Simulation summary

1. MgFeInS₄ [P2₁/m]: r2SCAN meta-GGA total spin moment 0.00 μB/formula unit
2. BaY₃(O₂)F₉ [P6̄m2]: r2SCAN+rVV10 total spin moment 0.00 μB/formula unit
3. MnFe2Pt2Pd5 [P4/mmm]: r2SCAN meta-GGA (remark: another spin order may be lower) total spin moment 12.37 μB/formula unit
4. KLiBeF₄ [I4̄]: r2SCAN+rVV10 total spin moment 0.00 μB/formula unit
5. ZnIn₂GeN₄ [Pc]: r2SCAN+rVV10 total spin moment 0.00 μB/formula unit
6. ThAu₂Cd [Fm3̄m]: r2SCAN meta-GGA total spin moment 0.00 μB/formula unit
7. SrNi₂Si₄ [I4/mmm]: r2SCAN meta-GGA total spin moment 0.00 μB/formula unit
8. Co₄Ni₃Pd [C2/m]: r2SCAN meta-GGA total spin moment 10.06 μB/formula unit
9. Mn₂VF₆ [P4₂/mnm]: r2SCAN+U total spin moment 0.00 μB/formula unit
10. UNI [P4/nmm]: r2SCAN+D3(BJ) total spin moment 2.00 μB/formula unit
11. LaNiO₂ [P4/mmm]: DFT-LDA total spin moment 0.11 μB/formula unit
12. ScZrCoSi₂ [C2/m]: r2SCAN meta-GGA total spin moment 0.51 μB/formula unit
13. Sr₁₆OsW₇O₄₀ [P1]: r2SCANh (remark: the magnetic order is undecided) total spin moment 2.00 μB/formula unit
14. MgSi3 [Cmcm]: r2SCAN meta-GGA total spin moment 0.00 μB/formula unit
15. YCr2AlO6 [R3]: PBEsol+U (remark: another spin order may be lower) total spin moment 6.0 μB/formula unit
16. Co₂Cu₅ [Immm]: MS0 (remark: another spin order may be lower) total spin moment 3.65 μB/formula unit
17. MnBr₂ [C2/m]: rVV10 total spin moment 0.00 μB/formula unit
18. CoNiB [Ima2]: DFT-LDA total spin moment 0.20 μB/formula unit
19. GaCrWO₆ [P321]: r2SCAN+U total spin moment 0.00 μB/formula unit
20. TlPO₄ [I4₁/amd]: r2SCAN+rVV10 total spin moment 0.00 μB/formula unit
21. Fe₆IrAl [C2/m]: DFT (PBEsol) (remark: another spin order may be lower) total spin moment 14.51 μB/formula unit
22. IrTe2 [Pa-3]: r2SCAN meta-GGA total spin moment 0.00 μB/formula unit
23. Dy₂Rh₃Si [R3̄m]: DFT (PBE) (remark: 4f moments left out) total spin moment 0.00 μB/formula unit
24. VCo2Ni [P4/mmm]: r2SCAN meta-GGA total spin moment 0.89 μB/formula unit
25. PrEuTiO₄ [P1̄]: r2SCAN+U (remark: 4f moments left out) total spin moment 0.00 μB/formula unit
26. olivine-type NaSmGeO₄: HSE06 hybrid DFT (remark: 4f moments left out) total spin moment 0.00 μB/formula unit
27. antiperovskite Co₃InN: r2SCAN meta-GGA total spin moment 3.28 μB/formula unit
28. SmCoBi [F4̄3m]: r2SCAN meta-GGA (remark: 4f moments left out) total spin moment 0.00 μB/formula unit
29. TiRhCoSn [R3m]: MS1 total spin moment 0.00 μB/formula unit
30. WMnB₂ [Amm2]: r2SCAN meta-GGA total spin moment 0.00 μB/formula unit
31. TiMn₂ Laves phase: r2SCAN meta-GGA (remark: doubtful; other calculations of this phase find no net moment) total spin moment 2.00 μB/formula unit
32. Li₃NbO₄ [P6₃mc]: DFT (PBEsol) total spin moment 0.00 μB/formula unit